At the r2SCAN+U level, monoclinic VYSbO6 in Cc, monoclinic shows a me* (DOS) of 4.3 mₑ, a CB effective density of states at room temperature of 2.3e+20 cm⁻³, an E(next same-spin CB) − E(lowest CB) of 0.00 eV, an energy of the opposite-spin conduction band minimum above the CBM of 0.66 eV, an effective hole mass of 15 mₑ and a hole DOS mass mdh of 9.1 mₑ. At the DFT (r2SCAN) level, monoclinic AgPdHf in C2/m, monoclinic shows a mean atoms-in-molecules (AIM) basin volume for Hf of 13.6 Å^3, a mean atoms-in-molecules (AIM) basin volume for Pd of 19.6 Å^3 and a mean atoms-in-molecules (AIM) basin volume for Ag of 19.6 Å^3. At the r2SCAN+SOC level, electrons in NbSiAs in P4/nmm (remark: The undoped crystal's own electrons and holes change the coefficient by 10 μV/K or more up to 10²¹ per cm³ at 300 K, up to 10²¹ at 600 K and up to 10²¹ at 900 K, and the second set's often at heavier doping and lower temperature too. Those values, of which some even have their sign reversed, hang on the overlap, and on giving electrons and holes the same relaxation time. r2SCAN can close a real gap. HSE06 gives these bands no gap) shows a Seebeck coefficient at 600 K and a carrier concentration of 1e+18 cm⁻³ of -6 μV/K, a Seebeck coefficient at 600 K and a carrier concentration of 1e+19 cm⁻³ of -6 μV/K, a Seebeck coefficient at 600 K and a carrier concentration of 1e+20 cm⁻³ of -9 μV/K and a Seebeck coefficient at 600 K and a carrier concentration of 1e+21 cm⁻³ of -33 μV/K. According to DFT (r2SCAN), tetragonal CaNaOF in P4/mmm, tetragonal has a formation energy relative to the convex hull of 57 meV per atom, an energy of cohesion of 4.75 eV atom⁻¹ and a volumetric mass density of 3.10 g/cc. At the hybrid DFT (HSE06) level, tetragonal Bi2TbO4Cl in P4/mmm, tetragonal (remark: 4f levels left out) shows a calculated Eg of 2.4 eV. At the rev-vdW-DF2 level, monoclinic Mg2Sr3BaAs4 in Cm, monoclinic (at the lattice parameters of BaSr3Mg2P4) shows a calculated Eg of 1.0 eV. At the hybrid DFT (HSE06) level, cubic MnCo3Se4 in P-43m, cubic shows an ε∞ of 7.05, a refractive index of 2.65, an optical anisotropy Δn of 0.000, a reflectivity below the band gap of 0.205 and an electronic polarizability of 27.4 Å³ per formula unit. According to r2SCAN+SOC, W2SeS3 in P-6m2 (remark: The undoped crystal's own electrons and holes change the coefficient by 10 μV/K or more up to 10¹⁸ per cm³ at 900 K, and the second set's often at heavier doping and lower temperature too. Those values hang on the gap, and on giving electrons and holes the same relaxation time. r2SCAN usually makes a gap too narrow. HSE06 gives these bands a gap of 1.14 eV) has a σa/τ (undoped, 600 K) of 0.0022 ×10¹⁸ per Ω m s and a σa/τ (undoped, 900 K) of 0.064 ×10¹⁸ per Ω m s. According to optB86b-vdW, rhombohedral Ti5CN4 in R-3m, rhombohedral has a formation energy from the elements of -1.8 eV atom⁻¹. At the DFT (r2SCAN) level, cubic Al16Co7Sc6 in Fm-3m, cubic shows a number of electrons outside the atoms per formula unit of 0.02. At the r2SCAN+rVV10 level, Fm-3m Cu(100) on Pnna GeAsSe(001) (remark: this method failed a lab check: work of separation) shows a work per unit area to separate the interface into two free surfaces of 1.02 J/m². According to r2SCAN+U, triclinic V6CuO15 in P-1, triclinic has a P(EF) of -99 %. At the r2SCAN+rVV10 level, C3H16Cd2N2O14S3 in P-1 shows a me* (14° from [110]) of 0.60 mₑ, a me* (18° from [1−10]) of 0.68 mₑ and a me* at 7° from the ab-plane normal of 1.5 mₑ. According to r2SCAN+rVV10, Fm-3m Rh(111) on Fm-3m ZrO2(111) has a d_min (film–substrate) of 2.09 Å and a dipole-induced potential shift at the interface of 0.23 eV. According to r2SCAN+U shifted to the HSE06 gap, monoclinic V5Ti3O16 in Cm, monoclinic has a static index of refraction (electronic only) of 2.42, an ε∞ of 5.86, a refractive index at a wavelength of 589 nm of 2.67, a long-wavelength refractive-index anisotropy of 0.121, a birefringence at a wavelength of 589 nm of 0.115 and a direct optical absorption onset E_onset at 1 μm⁻¹ of 2.29 eV. At the DFT (r2SCAN) level, Ti2Co2Ir2ZnAl in P-4m2 (remark: metallic, and in good metals electrons carry most of the heat) shows a B/G ratio of 2.38, a speed of sound (longitudinal) of 5.43 km s⁻¹, a speed of sound (transverse waves) of 2.82 km s⁻¹, an average sound velocity of 3.15 km s⁻¹, a TD of 396 K and a glass limit of κ_lat of 1.1 W/mK. According to DFT (r2SCAN), monoclinic RuO5P in C2/c, monoclinic has a shear modulus of 54 GPa and a Young's modulus E of 135 GPa. According to DFT (r2SCAN), tetragonal TcZrSr2O6 in P4/mmm, tetragonal has a formation energy relative to the convex hull of 41 meV per atom, an energy of cohesion of 6.23 eV atom⁻¹ and a volumetric mass density of 5.72 g/cc. According to DFT (r2SCAN), hexagonal MoRh2Ba3O9 in P63/mmc, hexagonal has a compression modulus of 144 GPa. According to r2SCAN+rVV10, a neutral gallium-site vacancy (V_{Ga}) in beta-NaFeO2-type lithium gallium diselenide (Ga-rich) has an E_f of 4.6 eV. At the DFT (r2SCAN) level, triclinic ZnAg2CaF8 in P-1, triclinic shows a me* (4° from [01−1]) of 7.4 mₑ, a me* (18° from [1−1−1]) of 11 mₑ and an electron effective mass in a direction tilted 19 degrees from the a axis of 37 mₑ. At the DFT (r2SCAN) level, Pd2ZrAl in P4/mmm shows a magnetic polarization J of 0.084 T and a P(EF) of 0.0 %. At the r2SCAN+rVV10 level, monoclinic ammonium lithium monofluorophosphate (NH4LiPO3F) in P21/c, monoclinic shows a stiffness coefficient c44 of 26.2 GPa, a stiffness coefficient c55 of 19.4 GPa, a stiffness coefficient c66 of 17.9 GPa, a stiffness coefficient c15 of -1.9 GPa, a stiffness coefficient c25 of -5.8 GPa and a stiffness coefficient c35 of -1.5 GPa. At the DFT (r2SCAN) level, orthorhombic RhTaB3 in Cmcm, orthorhombic shows a plasma energy ħω_p of 4.44 eV, a root-mean-square Fermi velocity of 5.90 ×10⁵ m/s, a ρ0λ product of 15.5 ×10⁻¹⁶ Ω m², an ωp,min of 3.71 eV, a maximum Drude plasma frequency of 5.16 eV and a resistivity–mean free path product along the best axis of 11.6 ×10⁻¹⁶ Ω m².